Calculated properties

* Ca2PdSiC6 in #187: DFT (r2SCAN) conventional cell volume (Z = 1) 136.2 Å³
* Ti2Pt3Si4 in #64: DFT (r2SCAN) volume of the conventional unit cell 532.4 Å³, number of formula units Z 4
* Zn4Si3GeO12 in P-1: hybrid DFT (HSE06) unit cell volume 170.2 Å³, number of formula units Z 1
* LiMgCoO3 in C2/m: r2SCAN+rVV10 volume of the unit cell (Z = 4) 198.2 Å³
* dimolybdenum carbide in #164: DFT (PBEsol) cell volume (Z = 1) 36.78 Å³
* CoIrNi2Si4 in Pmm2: DFT (PBEsol) cell volume V (8 atoms) 94.24 Å³, volume per atom 11.78 Å³
* La2BiS in #166: PET-OMat-S (machine-learned potential) cell volume (hexagonal axes, 12 atoms) 369.9 Å³, volume per atom 30.83 Å³
* Mg2CoSn2 in #15: DFT (r2SCAN) cell volume V 435.4 Å³, number of atoms in the cell 20
* Ca2ZrS2Se2 in #139: DFT (r2SCAN) unit-cell volume (Z = 2) 363.7 Å³, volume per atom 25.98 Å³
* Pt2CoGa in #10: DFT (r2SCAN) cell volume V 112.2 Å³, number of atoms in the cell 8
* Mg8PdAu2 in #71: DFT (r2SCAN) unit cell volume 419.2 Å³, number of formula units Z 2, volume per atom 19.06 Å³
* GaBSb2 in R3m: DFT (PBE) unit cell volume (hexagonal axes) 290.7 Å³, number of formula units Z 3, volume per atom 24.22 Å³
* CdHgS2 in #122: vdW-DF3-opt2 unit-cell volume 413.9 Å³, number of formula units Z 4
* BaNd2Ti3O10 in #11: r2SCAN+rVV10 (remark: it relaxed far from the starting structure) unit cell volume (Z = 4) 832.6 Å³
* Ba2ZnAs2 in #72: hybrid DFT (HSE06) unit cell volume (Z = 4) 615.0 Å³, volume per atom 30.75 Å³
* Ti4RuGe in #65: DFT (r2SCAN) unit cell volume 187.4 Å³, number of formula units Z 2, volume per atom 15.62 Å³
* lithium orthothiostannate in #17: DFT (r2SCAN) volume of the unit cell 365.4 Å³, number of atoms in the cell 18, volume per atom 20.30 Å³
* Be2CrN3 in #194: DFT (r2SCAN) unit cell volume (12 atoms) 92.04 Å³
* SnGe2SiSe8 in P-4: DFT (PBEsol) cell volume 329.8 Å³, number of formula units Z 1
* Sc8C3OS4 in #166: DFT (PBEsol) volume of the unit cell (hexagonal axes) 694.1 Å³, number of formula units Z 3
* Rb2KZrOF5 in #107: optPBE-vdW conventional cell volume 394.3 Å³, number of formula units Z 2, volume per atom 19.71 Å³
* V4O2HF7 in #1: HISS volume of the conventional unit cell 161.9 Å³, number of formula units Z 1, volume per atom 11.57 Å³
* α-USrO4: optB88-vdW unit cell volume (hexagonal axes) 250.4 Å³, number of atoms in the cell 18
* K2SrMgBi2 in #115: MS-B86bl unit cell volume 248.4 Å³, number of formula units Z 1